Crystal  Symmetry  Functional  Volume of the conventional unit cell [Å³]  Number of atoms in the cell
TaNbO$_5$ (tantalum niobium oxide)  Pmc2$_1$, no. 26  PET-OMat-S (machine-learned potential)  255.1  14